Simulation summary

| Crystal | Symmetry | Case | Functional | Remark | Result | experimental value |
|---|---|---|---|---|---|---|
| CoFeScP2 | I-4m2 | - | DFT-r2SCAN | - | unscreened free-electron (Drude) plasma energy 3.76 eV; unscreened plasma energy (minimum over polarisation directions) 3.23 eV; lowest-energy plasmon 20.17 eV; fraction of incident sunlight absorbed by an opaque specimen 47 %; fraction of daylight transmitted by a 10-nm-thick film 27 %; width of the energy range where the principal components of Re ε differ in sign 0.00 eV | - |
| monoclinic double perovskite WCoSr2O6(10-1) surface | - | outermost layer O, subsurface O and O | r2SCAN+U | - | out-of-plane displacement of outer oxygen atoms (positive away from the slab centre) -0.18 Å | - |
| Cd2SSe | I41/amd | - | LAK | - | volume per atom 22.9 Å^3/atom | - |
| amorphous Mg48Al27Si15Ti10 oxide | - | - | a learned potential | - | volumetric mass density 2.947 g cm⁻³; atomic number density ρ0 84.482 atoms/nm³; mean cation co-ordination number 4.651 | - |
| a-SiO2 covered by Mo3Au | - | - | r2SCAN with HSE06 band edges | a learned potential made the glass; doubtful | Schottky barrier Φp 4.999 eV | - |
| CoSb2O6 | P-31m | - | r2SCAN+U | - | energy above hull (E_hull) 82 meV atom⁻¹; ρ_calc 6.32 g cm⁻³; DFT+SOC formation energy -1.544 eV/atom | - |
| Ga2GeSbAs | Imm2 | - | a fit to the RPA's screening (on r2SCAN's bands) | - | screening wave vector 1.17 Å⁻¹ | - |
| CaF2 | Pnma | - | optB88-vdW | - | computed band gap Eg 7.65 eV | CaF2 (Fm-3m): band gap 11.8 eV (indirect) |
| KVS2 | C2/c | - | r2SCAN+rVV10 | - | energy above hull (E_hull) 91 meV atom⁻¹; cohesive energy 4.28 eV/atom; ρ_calc 2.52 g cm⁻³ | - |
| Ni2GeSe4 | Pnma | - | DFT-r2SCAN | - | formation energy per atom -0.33 eV/atom | - |
| Cu2GeSe3 | Cc | Ge vacancy, in the growth that favours it most | r2SCAN with HSE06 band edges | further charges may be stable | E_f(q = -2, EF = E_VBM) 2.97 eV | - |
| Ce2Ru2Al2C | C2/m | -1.5% uniaxial strain along [100] | DFT-PBEsol | - | volume per atom 18.1 Å^3/atom | - |
| Ag3BrF5 | C2/m | - | DFT-r2SCAN | - | density of states at the Fermi level 0.25 per eV per atom | - |
| RhRu2Y3 | Cmmm | - | DFT-r2SCAN | - | volume per atom 19.6 Å^3/atom | - |
| C12H9Ag3As2N2O12 | P-1 | - | r2SCAN+rVV10 | - | stiffness coefficient c24 8.4 GPa; stiffness coefficient c25 1.4 GPa; stiffness coefficient c26 3.2 GPa; stiffness coefficient c34 13.7 GPa; stiffness coefficient c35 1.8 GPa; stiffness coefficient c36 2.0 GPa | - |
| ScYSe3 | R3c | - | r2SCAN+rVV10 shifted to the HSE06 gap | - | refractive index at 589 nm (E ⊥ c) 2.97; index of refraction along c at a wavelength of 589 nm 3.00 | - |
| BaSm2S4 | Pnma | at 300 K | r2SCAN+rVV10 | - | median group velocity vg of the heat carriers in the most thermally resistive direction 1.4 km s⁻¹; median relaxation time of heat-carrying phonons along the lowest-κ direction 19 ps | - |
| Zn2Cd2MgTe5 | R3m | - | DFT-r2SCAN | - | volume per atom 32.2 Å^3/atom | - |
| ThOHBr | R-3m | - | r2SCAN+D4 | - | lowest zone-center optical phonon frequency (negative if imaginary) 56.41 cm^-1; orientationally averaged electronic relative permittivity εr,∞ 4.519; mean long-wavelength refractive index 2.126; signed birefringence (nε − nω) -0.192 | - |
| Mn2Pd8Sn | C2/m | - | DFT-r2SCAN | - | stiffness coefficient c44 71.5 GPa; stiffness coefficient c55 35.3 GPa; stiffness coefficient c66 72.5 GPa; stiffness coefficient c15 -20.8 GPa; stiffness coefficient c25 0.9 GPa; stiffness coefficient c35 15.1 GPa | - |
| Au5AgCu6 | Cmmm | - | DFT-r2SCAN | - | resistivity × MFP, worst axis 9.97 ×10⁻¹⁶ Ω m² | - |
| Tc3Mo2Ti3 | Immm | - | DFT-r2SCAN | - | bulk modulus B0 226 GPa | - |
| CuSnF6 | C2/c | - | DFT-r2SCAN | - | maximum phonon wavenumber 645 cm^-1; average phonon wavenumber 283 cm^-1; Debye characteristic temperature from the first moment of the phonon spectrum 542 K; maximum phonon gap width Δω_max 0 cm^-1; phonon zero-point energy EZP 52.6 meV atom⁻¹; cv at 298 K 0.562 J/(g K) | - |
| Sn4AsTe3 | P4/mmm | - | r2SCAN+rVV10 | - | plasma frequency 3.95 eV; vF,rms 6.69 ×10⁵ m/s; electrical resistivity times electron MFP 22.9 ×10⁻¹⁶ Ω m²; smallest intraband plasma frequency 2.65 eV; largest principal value of ωp 4.46 eV; figure of merit ρλ along the optimal transport axis 18.1 ×10⁻¹⁶ Ω m² | - |